At the r2SCAN meta-GGA level, a (110)-oriented cubic MgAuSb surface (space group F4̄3m, #216) (11.4 Å thick layer) shows a N(E) within ~0.2 eV of EF of 0.197 states/eV per atom.